Computed values

## RbAuZrTe$_3$ in P2$_1$/m
r2SCAN+rVV10 results
energy above hull (E$_{hull}$): 0.0 meV per atom
cohesive energy (E$_{coh}$): 3.95 eV/atom
D$_{calc}$: 6.63 g/cm^3
formation energy E$_f$ calculated with spin–orbit coupling (SOC): -0.916 eV/atom